DFT results

[DFT (r2SCAN)] ZrTe₂O₆ [P2₁/c, No. 14]: volume of the unit cell = 310.9 Å³, number of formula units Z = 2
[rVV10] ScGeSbSe₄ [R3m, No. 160]: cell volume (hexagonal axes, Z = 3) = 544.2 Å³
[DFT (r2SCAN)] TcPbAg₂₃Sb₇O₃₂ [C2, No. 5]: unit-cell volume = 1793 Å³, number of atoms in the cell = 128
[DFT (r2SCAN)] Pd₃Ni₃Mo₂W [Pmmn, No. 59]: volume of the unit cell = 243.2 Å³, number of atoms in the cell = 18, volume per atom = 13.51 Å³
[DFT (r2SCAN)] BaBeF4 [Pnma]: volume of the unit cell (Z = 4) = 328.8 Å³, volume per atom = 13.70 Å³
[rVV10] ScSbSe₂S [Pm, No. 6]: unit-cell volume = 260.7 Å³, number of atoms in the cell = 10
[SevenNet-l3i5 (machine-learned potential)] Al₃Cu₂NiScY₂ [Amm2, No. 38]: volume of the conventional unit cell (18 atoms) = 324.6 Å³
[r2SCAN+rVV10] Sn₂MgSb₂ [Cmc2₁, No. 36]: unit cell volume (Z = 4) = 569.4 Å³
[r2SCAN+rVV10] Tl2Mg3Te4 [Ibam]: unit cell volume = 1197 Å³, number of formula units Z = 4
[DFT-PBEsol] CoBaO₂ [P4/nmm, No. 129] (remark: not the ground state): volume of the conventional unit cell = 114.2 Å³, number of atoms in the cell = 8
[PET-OMat-S (machine-learned potential)] monoclinic cobalt diantimonide [P2₁/c, No. 14]: unit-cell volume = 245.0 Å³, number of atoms in the cell = 12, volume per atom = 20.42 Å³
[PET-OMAD-S+D3(BJ) (machine-learned potential)] zinc tin nitride (ZnSnN₂) [R3̄m, No. 166]: cell volume (hexagonal axes, 12 atoms) = 130.2 Å³
[PET-MAD-S 1.6 (machine-learned potential)] Sc₆AsP₂Sb₂Bi [C2/m, No. 12]: cell volume V = 539.1 Å³, number of atoms in the cell = 24
[hybrid DFT (HSE06)] CaMn2Sb2 [P21/m] (remark: doubtful): unit-cell volume (10 atoms) = 263.9 Å³
[DFT-PBEsol] vanadium monocarbide (VC) [Immm, No. 71]: volume of the unit cell = 34.95 Å³, number of atoms in the cell = 4
[hybrid DFT (HSE06)] RuY [Pm3̄m, No. 221]: volume of the conventional unit cell (Z = 1) = 38.74 Å³